DFT results

At the r2SCAN level, PdCuSnBi (#156) shows a cell volume V of 83.13 Å³ and a number of formula units Z of 1.
At the r2SCAN level, YAu₄In (#65) shows a cell volume V (12 atoms) of 237.1 Å³.
According to HSE06, CsCl-type YSb (#221) has a cell volume V (Z = 1) of 54.55 Å³ and a volume per atom of 27.28 Å³.
According to r2SCAN, Pt₂Tl₃ (#164) has a cell volume V (5 atoms) of 111.6 Å³.
At the r2SCAN level, HfNbC2 (P4/mmm) shows a cell volume V of 47.54 Å³ and a number of atoms in the cell of 4.
At the SevenNet-0 (machine-learned potential) level, Tb₂O₂S (#164) shows a cell volume V (Z = 1) of 84.63 Å³.
According to r2SCAN, Y₈C₂BiSb₃ (#38) has a cell volume V of 726.7 Å³ and a number of atoms in the cell of 28.
At the r2SCAN level, Sr₂MgNi₃As₄ (#115) shows a cell volume V of 184.0 Å³, a number of atoms in the cell of 10 and a volume per atom of 18.40 Å³.
At the PBEsol+D3 level, Zn₆SeS₂Te₃ (#157) shows a cell volume V (Z = 1) of 287.0 Å³.
At the r2SCAN level, SrSnP₂O₈ (#12) shows a cell volume V of 319.6 Å³ and a number of atoms in the cell of 24.
According to r2SCAN, W₂Ni₂BeSi (#63) has a cell volume V of 278.2 Å³ and a number of formula units Z of 4.
According to PBE, alpha-cristobalite SiO2 (P41212) has a cell volume V (12 atoms) of 182.2 Å³.
According to r2SCAN+rVV10, Rb₃W₂I₉ (#160) has a cell volume V (hexagonal axes, Z = 3) of 1625 Å³.
According to SevenNet-l3i5+D3(BJ) (machine-learned potential), Mo₂S₃Se (#156) has a cell volume V of 107.7 Å³, a number of atoms in the cell of 6 and a volume per atom of 17.95 Å³.
According to r2SCAN, In5N2As2Sb (R3m) has a cell volume V (hexagonal axes) of 720.9 Å³ and a number of atoms in the cell of 30.
At the r2SCAN level, MgTiNb₂N₄ (#58) shows a cell volume V (16 atoms) of 161.0 Å³.